Simulation summary

crystal; symmetry; system; functional; remark; result; observed
orthorhombic ZnPt₃O₇; Pmn2₁; temperature: 300; Boltzmann equation in PET-MAD, on a structure that the potential relaxed and DFT didn't; -; "mean lattice thermal conductivity at 300 K by the Boltzmann equation in a learned potential 23.68 W/(m K); lattice thermal conductivity in its best direction at 300 K by the Boltzmann equation in a learned potential 49.76 W/(m K); lattice thermal conductivity in its worst direction at 300 K by the Boltzmann equation in a learned potential 10.09 W/(m K); ratio of the best direction's lattice thermal conductivity to the worst's at 300 K by the Boltzmann equation in a learned potential 4.93; mean lattice thermal conductivity with one isotope of each element at 300 K by the Boltzmann equation in a learned potential 24.21 W/(m K); mean width of the phonons, as a share of their frequency, at 300 K by the Boltzmann equation in a learned potential 0.60 %"; -
tetragonal Ta₃S₂; I4/mmm; -; PBEsol+DMFT at 600 K with a fixed double counting; -; magnetic ions' share of the states at the poorer edge of the gap by DMFT, taken as 0 if there is no gap or a wide band sets it 0.00 %; -
tetragonal Sr₂H₂IBr; P4mm; -; r²SCAN+rVV10; -; "energy above hull 6 meV/atom; cohesive energy 3.42 eV/atom; density 4.50 g/cm³; formation energy with spin-orbit coupling -1.499 eV/atom"; -
orthorhombic ZrMo₂CN₂; Imm2; -; DFT-PBEsol; -; lowest optical phonon at the zone centre (negative if imaginary) -148.9 cm⁻¹; -
orthorhombic ordered CaTe₀.₈Se₀.₂; Immm; -; r²SCAN+SOC; -; undoped conductivity over relaxation time (900 K) 0.00020 ×10¹⁸ per Ω m s; -
tetragonal Pd₄Cu₃Bi; P4/mmm; -; DFT-r2SCAN; -; "reflectance (450 nm) 55 %; reflectance (550 nm) 60 %; reflectance (633 nm) 62 %; reflectance (650 nm) 63 %"; -
triclinic K₈(H₆TeO₆)(P₈O₂₄)·2H₂O; P1̄; -; DFT-r2SCAN; -; "electrons per atom (filled shells, Te 5s) 0.8; band centre from the valence band top (filled shells, Te 5s) -10.14 eV; electrons per atom (filled shells, Te 5p) 1.4; band centre from the valence band top (filled shells, Te 5p) -5.80 eV; electrons per atom (filled shells, O 2p) 5.0; band centre from the valence band top (filled shells, O 2p) -2.51 eV"; -
cubic TiSb; P2₁3; -; DFT-r2SCAN; -; "states at the Fermi level per eV per atom of its element (Ti 3d) 0.89; states at the Fermi level per eV per atom of its element (Sb 5s) 0.011; states at the Fermi level per eV per atom of its element (Sb 5p) 0.10"; -
rhombohedral Sc₂AsS; R3̄m; (112̄0)-oriented surface, d_slab = 5.6 Å; DFT-PBEsol; -; surface energy 1.36 J/m2; -
CrNiRhPt; Pmmm; -; DFT-r2SCAN; -; "elastic constant (C44) 134 GPa; elastic constant (C55) 155 GPa; elastic constant (C66) 144 GPa"; -
monoclinic ordered Sc₃Hf₀.₅Zr₀.₅; Pm; (1,1) superlattice; DFT-r2SCAN; -; theoretical band gap 0.00 eV; -
orthorhombic BaTe₂O₆; Cmcm; holes; HSE06+SOC; -; "Seebeck coefficient at 900 K (doping 1e+18 per cm³) 788 μV/K; Seebeck coefficient at 900 K (doping 1e+19 per cm³) 590 μV/K; Seebeck coefficient at 900 K (doping 1e+20 per cm³) 392 μV/K; Seebeck coefficient at 900 K (doping 1e+21 per cm³) 198 μV/K"; -
triclinic C₁₃H₁₄O₄; P1̄; -; r²SCAN+rVV10; -; bulk modulus 14 GPa; -
monoclinic GeSb₄S₇; P2₁/m; V(Ge) defect; r²SCAN+rVV10 with HSE06 band edges; -; "transition level above valence band (+2/-2) 0.52 eV; transition level below conduction band (+2/-2) 1.11 eV"; -
3C-SiC; -; -; BLYP; -; "elastic constant C33 378 GPa; elastic constant C44 236 GPa; elastic constant C66 236 GPa"; C44 = 256 GPa (cubic)
Na2V3Br8; R-3m; -; r²SCAN+U+rVV10; -; "nearest neighbours (V–Br) 2.65 Å; nearest neighbours (Na–Br) 2.94 Å"; -
Ag3PuI2Cl6; C2/m; -; r²SCAN+U; -; "mean Bader charge (Ag) 0.59 e; mean Bader charge (Pu) 2.28 e; mean Bader charge (I) -0.21 e; mean Bader charge (Cl) -0.60 e"; -
low-temperature GeS₂; Fdd2; -; r²SCAN+rVV10 and r²SCAN; -; "largest longitudinal e 0.09 C/m²; largest longitudinal d 3.3 pC/N; largest shear d 8.7 pC/N; size of hydrostatic d 2.5 pC/N; largest longitudinal g 52.4 mV m/N; largest thickness coupling k2 0.4 %"; -
Mg2NiO4; Imma; temperature: 600, bands: hse06, doping: 21; Boltzmann transport with scattering in proportion to the density of states (r²SCAN's bands fitted to HSE06's, with spin-orbit coupling); -; "Seebeck coefficient with 10²¹ electrons per cm³ at 600 K, with scattering in proportion to the density of states -84 μV/K; Seebeck coefficient with 10²¹ holes per cm³ at 600 K, with scattering in proportion to the density of states 164 μV/K"; -
Fe10Si; C2/m; (100) surface, 5.0 Å film; DFT-PBEsol; -; net magnetic moment 2.35 μB/atom; -
Cu3TaTe2S2; Cmm2; -; DFT-r2SCAN; signs depend on the cell's orientation; "piezoelectric stress coefficient (e15) 0.09 C/m²; piezoelectric stress coefficient (e24) -0.16 C/m²; piezoelectric stress coefficient (e31) -0.02 C/m²; piezoelectric stress coefficient (e32) -0.17 C/m²; piezoelectric stress coefficient (e33) -0.02 C/m²"; -
cubic Ba₂AlTaO₆; Fm3̄m; P = 10 GPa; PET-OMat-S (machine-learned potential); -; "mean lattice thermal conductivity at 300 K 11.52 W/(m K); mean lattice thermal conductivity at 300 K with a single isotope of each element 11.58 W/(m K)"; -
TaIr₃/AlGaN₂(0001̄); -; -; DFT-r2SCAN; -; interface energy 1.83 J/m²; -
orthorhombic EuNiB₃O₇; Cmme; -; r²SCAN+U; -; "electrons per atom (filled shells, B 2p) 1.0; band centre from the Fermi level (filled shells, B 2p) -6.54 eV; electrons per atom (filled shells, O 2p) 4.9; band centre from the Fermi level (filled shells, O 2p) -4.24 eV"; -
bilayer SnBi2Te4; -; -; r²SCAN+rVV10; this method failed a lab check: work of separation; work of separation 0.309 J/m²; -
monoclinic LaRuGa; C2/m; -; DFT-r2SCAN; -; "absorption of a small sphere in water (400 to 700 nm) 15 μm²/μm³; absorption of a small sphere in water (700 to 1350 nm) 6.4 μm²/μm³"; -
monoclinic SrRh₃As₂; C2/m; -; DFT-r2SCAN; -; "electrons per atom (filled shells, Rh 4d) 8.4; band centre from the Fermi level (filled shells, Rh 4d) -2.54 eV; electrons per atom (filled shells, As 4s) 1.6; band centre from the Fermi level (filled shells, As 4s) -11.92 eV; electrons per atom (filled shells, As 4p) 3.6; band centre from the Fermi level (filled shells, As 4p) -4.26 eV"; -
orthorhombic LiSr₂Si₃; Fddd; -; DFT-r2SCAN; -; "plasma frequency 0.33 eV; rms Fermi velocity 1.34 ×10⁵ m/s; resistivity times mean free path 650 ×10⁻¹⁶ Ω m²; lowest plasma frequency 0.25 eV; highest plasma frequency 0.41 eV; resistivity times mean free path along best axis 440 ×10⁻¹⁶ Ω m²"; -
tetragonal LaPtAuIn₂; P4/nmm; -; DFT-r2SCAN; -; "field gradient Vzz (La) 7.96 ×10²¹ V/m²; field gradient's asymmetry (La) 0.00; quadrupole coupling size (La) 39.7 MHz; highest NQR line (La) 8.50 MHz"; -
ZnCoPuO6; P-31c; -; r²SCAN+U; -; "energy above hull 213 meV/atom; density 7.82 g/cm³"; -
hexagonal TiS₂; P6₃mc; -; r²SCAN+rVV10 shifted to the HSE06 gap; -; "refractive index at long wavelengths 3.66; electronic permittivity 13.4; refractive index at 589 nm 4.18; birefringence at long wavelengths 1.050; birefringence at 589 nm 0.940; onset of direct absorption at 1 per μm 1.15 eV"; TiS2 (P-3m1): refractive index = 3.7, electronic permittivity = 13.7 (in the basal plane, infrared reflectivity)
monoclinic MgAgInSn; Cm; -; DFT-r2SCAN; -; formation energy -0.04 eV/atom; -